Simulation summary

Crystal  Symmetry  Theory  Result
CaCoGe3  I4mm  DFT-r2SCAN  electric field gradient Vzz at Ca 0.56 ×10²¹ V/m²; EFG asymmetry parameter η at the Ca site 0.00; size of the Ca NMR quadrupolar coupling CQ 0.550 MHz; highest Ca NQR frequency 0.118 MHz; electric field gradient Vzz at Co -0.41 ×10²¹ V/m²; EFG asymmetry parameter η at the Co site 0.00
C20H15N2OP  P-1  r²SCAN+rVV10  electric field gradient Vzz at P -1.54 ×10²¹ V/m²; EFG asymmetry parameter η at the P site 0.90; electric field gradient Vzz at O 8.28 ×10²¹ V/m²; EFG asymmetry parameter η at the O site 0.07; size of the O NMR quadrupolar coupling CQ 5.13 MHz; highest O NQR frequency 1.54 MHz
NaLiSe  Pnma  DFT-r2SCAN  electric field gradient Vzz at Na 0.39 ×10²¹ V/m²; EFG asymmetry parameter η at the Na site 0.22; size of the Na NMR quadrupolar coupling CQ 0.986 MHz; highest Na NQR frequency 0.497 MHz; electric field gradient Vzz at Li 0.015 ×10²¹ V/m²; EFG asymmetry parameter η at the Li site 0.23
Ca2LaAu  Pnma  DFT-r2SCAN  electric field gradient Vzz at Ca 1.68 ×10²¹ V/m²; size of the Ca NMR quadrupolar coupling CQ 1.66 MHz; highest Ca NQR frequency 0.336 MHz; electric field gradient Vzz at La -5.66 ×10²¹ V/m²
MgAg2Sb  I4/mmm  DFT-r2SCAN  electric field gradient Vzz at Sb 29.2 ×10²¹ V/m²; EFG asymmetry parameter η at the Sb site 0.00; size of the Sb NMR quadrupolar coupling CQ 384 MHz; highest Sb NQR frequency 115 MHz
LaSc2O2N  P-3m1  DFT-r2SCAN  electric field gradient Vzz at La -21.7 ×10²¹ V/m²; EFG asymmetry parameter η at the La site 0.00; size of the La NMR quadrupolar coupling CQ 108 MHz; highest La NQR frequency 23.2 MHz; electric field gradient Vzz at Sc 1.10 ×10²¹ V/m²; EFG asymmetry parameter η at the Sc site 0.00
SrRhPdGa2  I-4m2  DFT-r2SCAN  electric field gradient Vzz at Pd 3.08 ×10²¹ V/m²; EFG asymmetry parameter η at the Pd site 0.00; size of the Pd NMR quadrupolar coupling CQ 49.2 MHz; highest Pd NQR frequency 14.8 MHz; electric field gradient Vzz at Ga -2.27 ×10²¹ V/m²; EFG asymmetry parameter η at the Ga site 0.18
Mn2CuAu9  P4/mmm  DFT-r2SCAN  electric field gradient Vzz at Mn 0.08 ×10²¹ V/m²; size of the Mn NMR quadrupolar coupling CQ 0.624 MHz; highest Mn NQR frequency 0.186 MHz
Ba2PdAl2  R-3m  DFT-r2SCAN  electric field gradient Vzz at Ba -5.23 ×10²¹ V/m²; EFG asymmetry parameter η at the Ba site 0.00; size of the Ba NMR quadrupolar coupling CQ 29.8 MHz; highest Ba NQR frequency 14.9 MHz; electric field gradient Vzz at Pd 2.93 ×10²¹ V/m²; EFG asymmetry parameter η at the Pd site 0.00
Sr2ZnRuO5  Cmc21  DFT-r2SCAN  electric field gradient Vzz at Zn 14.1 ×10²¹ V/m²; EFG asymmetry parameter η at the Zn site 0.17; size of the Zn NMR quadrupolar coupling CQ 41.6 MHz; highest Zn NQR frequency 12.4 MHz; electric field gradient Vzz at Ru 7.41 ×10²¹ V/m²; EFG asymmetry parameter η at the Ru site 0.02
La2MgCo9  R3m  DFT-r2SCAN  electric field gradient Vzz at Mg -0.05 ×10²¹ V/m²; EFG asymmetry parameter η at the Mg site 0.00; size of the Mg NMR quadrupolar coupling CQ 0.217 MHz; highest Mg NQR frequency 0.065 MHz
K2Zr3OF12  R-3m  DFT-r2SCAN  electric field gradient Vzz at Zr -7.33 ×10²¹ V/m²; EFG asymmetry parameter η at the Zr site 0.53; size of the Zr NMR quadrupolar coupling CQ 31.2 MHz; highest Zr NQR frequency 8.92 MHz; electric field gradient Vzz at O 0.096 ×10²¹ V/m²; EFG asymmetry parameter η at the O site 0.00
Ba5Ga2Sn  I4/mcm  DFT-r2SCAN  electric field gradient Vzz at Ga -5.38 ×10²¹ V/m²; EFG asymmetry parameter η at the Ga site 0.16; size of the Ga NMR quadrupolar coupling CQ 22.2 MHz; highest Ga NQR frequency 11.2 MHz; electric field gradient Vzz at Sn 3.25 ×10²¹ V/m²; EFG asymmetry parameter η at the Sn site 0.00
CH4N3Rb  Pnma  r²SCAN+rVV10  electric field gradient Vzz at Rb -1.87 ×10²¹ V/m²; EFG asymmetry parameter η at the Rb site 0.51; size of the Rb NMR quadrupolar coupling CQ 6.05 MHz; highest Rb NQR frequency 3.15 MHz; electric field gradient Vzz at C 2.95 ×10²¹ V/m²; EFG asymmetry parameter η at the C site 0.54
SrCa2MgPd  P4/mmm  DFT-r2SCAN  electric field gradient Vzz at Pd -12.4 ×10²¹ V/m²; EFG asymmetry parameter η at the Pd site 0.00; size of the Pd NMR quadrupolar coupling CQ 197 MHz; highest Pd NQR frequency 59.2 MHz
Hf6AlBi2  P-62m  DFT-r2SCAN  electric field gradient Vzz at Al -2.68 ×10²¹ V/m²; EFG asymmetry parameter η at the Al site 0.00; size of the Al NMR quadrupolar coupling CQ 9.51 MHz; highest Al NQR frequency 2.85 MHz; electric field gradient Vzz at Bi 5.11 ×10²¹ V/m²; EFG asymmetry parameter η at the Bi site 0.00
Cu2CoGeSe4  Pmn21  DFT-r2SCAN  electric field gradient Vzz at Cu -1.69 ×10²¹ V/m²; EFG asymmetry parameter η at the Cu site 0.42; size of the Cu NMR quadrupolar coupling CQ 8.99 MHz; highest Cu NQR frequency 4.62 MHz; electric field gradient Vzz at Co 1.94 ×10²¹ V/m²; EFG asymmetry parameter η at the Co site 0.32
YPdGe2  R-3m  DFT-r2SCAN  electric field gradient Vzz at Y 2.16 ×10²¹ V/m²; EFG asymmetry parameter η at the Y site 0.00; electric field gradient Vzz at Pd 0.04 ×10²¹ V/m²; electric field gradient Vzz at Ge 3.80 ×10²¹ V/m²; EFG asymmetry parameter η at the Ge site 0.00; size of the Ge NMR quadrupolar coupling CQ 18.0 MHz
Sc4Rh7Ge6  Im-3m  DFT-r2SCAN  electric field gradient Vzz at Sc 6.02 ×10²¹ V/m²; EFG asymmetry parameter η at the Sc site 0.00; size of the Sc NMR quadrupolar coupling CQ 32.0 MHz; highest Sc NQR frequency 6.86 MHz; electric field gradient Vzz at Ge 0.76 ×10²¹ V/m²; EFG asymmetry parameter η at the Ge site 0.00
BaRhIrZn  R3m  DFT-r2SCAN  electric field gradient Vzz at Zn 12.1 ×10²¹ V/m²; EFG asymmetry parameter η at the Zn site 0.00; size of the Zn NMR quadrupolar coupling CQ 35.6 MHz; highest Zn NQR frequency 10.7 MHz
LaNiCuIn5  Imm2  DFT-r2SCAN  electric field gradient Vzz at La 7.49 ×10²¹ V/m²; EFG asymmetry parameter η at the La site 0.28; size of the La NMR quadrupolar coupling CQ 37.3 MHz; highest La NQR frequency 7.93 MHz; electric field gradient Vzz at Ni -0.35 ×10²¹ V/m²; EFG asymmetry parameter η at the Ni site 0.36
AuCrS2  R3m  DFT-r2SCAN  electric field gradient Vzz at Cr 1.28 ×10²¹ V/m²; EFG asymmetry parameter η at the Cr site 0.00; size of the Cr NMR quadrupolar coupling CQ 4.64 MHz; highest Cr NQR frequency 2.32 MHz
Ni9CuSb2  P4/mmm  DFT-r2SCAN  electric field gradient Vzz at Cu 1.20 ×10²¹ V/m²; EFG asymmetry parameter η at the Cu site 0.00; size of the Cu NMR quadrupolar coupling CQ 6.38 MHz; highest Cu NQR frequency 3.19 MHz; electric field gradient Vzz at Sb 1.64 ×10²¹ V/m²; EFG asymmetry parameter η at the Sb site 0.00
SrAu2Ge2  I4/mmm  DFT-r2SCAN  electric field gradient Vzz at Sr -0.59 ×10²¹ V/m²; EFG asymmetry parameter η at the Sr site 0.00; size of the Sr NMR quadrupolar coupling CQ 4.36 MHz; highest Sr NQR frequency 0.726 MHz; electric field gradient Vzz at Ge 3.67 ×10²¹ V/m²; EFG asymmetry parameter η at the Ge site 0.00
YGa2Al  Cmcm  DFT-r2SCAN  electric field gradient Vzz at Al 1.20 ×10²¹ V/m²; EFG asymmetry parameter η at the Al site 0.15; size of the Al NMR quadrupolar coupling CQ 4.24 MHz; highest Al NQR frequency 1.27 MHz
InPuVCl6  P-31c  r²SCAN+U  electric field gradient Vzz at In -1.47 ×10²¹ V/m²; EFG asymmetry parameter η at the In site 0.25; size of the In NMR quadrupolar coupling CQ 27.5 MHz; highest In NQR frequency 4.56 MHz; electric field gradient Vzz at V -0.172 ×10²¹ V/m²; EFG asymmetry parameter η at the V site 0.70
Ti2VB2  P4/mbm  DFT-r2SCAN  electric field gradient Vzz at Ti -2.06 ×10²¹ V/m²; EFG asymmetry parameter η at the Ti site 0.80; size of the Ti NMR quadrupolar coupling CQ 12.3 MHz; highest Ti NQR frequency 2.45 MHz; electric field gradient Vzz at V 2.48 ×10²¹ V/m²; EFG asymmetry parameter η at the V site 0.00
CrCo3Ni  P-1  DFT-r2SCAN  electric field gradient Vzz at Cr 0.90 ×10²¹ V/m²; EFG asymmetry parameter η at the Cr site 0.33; size of the Cr NMR quadrupolar coupling CQ 3.28 MHz; highest Cr NQR frequency 1.67 MHz; electric field gradient Vzz at Ni -1.18 ×10²¹ V/m²; EFG asymmetry parameter η at the Ni site 0.12
Fe2CoRh6  Fmmm  DFT-r2SCAN  electric field gradient Vzz at Fe -1.75 ×10²¹ V/m²; EFG asymmetry parameter η at the Fe site 0.12; electric field gradient Vzz at Co -2.47 ×10²¹ V/m²; EFG asymmetry parameter η at the Co site 0.09; size of the Co NMR quadrupolar coupling CQ 25.1 MHz; highest Co NQR frequency 5.38 MHz
BaPdSb3  Cmcm  r²SCAN+rVV10  electric field gradient Vzz at Ba -4.17 ×10²¹ V/m²; EFG asymmetry parameter η at the Ba site 0.29; size of the Ba NMR quadrupolar coupling CQ 23.8 MHz; highest Ba NQR frequency 12.1 MHz; electric field gradient Vzz at Pd -3.66 ×10²¹ V/m²; EFG asymmetry parameter η at the Pd site 0.68
Ti2TaRh3  P4/mmm  DFT-r2SCAN  electric field gradient Vzz at Ti 0.11 ×10²¹ V/m²; EFG asymmetry parameter η at the Ti site 0.00; size of the Ti NMR quadrupolar coupling CQ 0.634 MHz; highest Ti NQR frequency 0.136 MHz; electric field gradient Vzz at Ta -3.37 ×10²¹ V/m²; EFG asymmetry parameter η at the Ta site 0.00
Ba2LaPaS6  P21/c  r²SCAN+rVV10  electric field gradient Vzz at Ba -5.24 ×10²¹ V/m²; EFG asymmetry parameter η at the Ba site 0.26; size of the Ba NMR quadrupolar coupling CQ 29.9 MHz; highest Ba NQR frequency 15.1 MHz; electric field gradient Vzz at La -1.79 ×10²¹ V/m²; EFG asymmetry parameter η at the La site 0.87